Calculated properties

Crystal; Space group; System; Theory; Result
Mn2Na3O6Sb; C2/m, monoclinic; -; r²SCAN+U; isochoric specific heat at 298 K 0.616 J/(g K)
LiMgMnIn12Ga2As16; C2; (011) surface; r²SCAN+rVV10; surface energy 0.71 J/m2
tetragonal CoSn2(110) on a tetragonal HgCdTe2(001) [zincblende (100)] substrate; -; -; r²SCAN+rVV10; "shortest distance across 2.62 Å; interface dipole 0.07 eV"
K2N2O5S; Pnma, orthorhombic; -; r²SCAN; "elastic constant (C44) 12.0 GPa; elastic constant (C55) 17.4 GPa; elastic constant (C66) 11.5 GPa"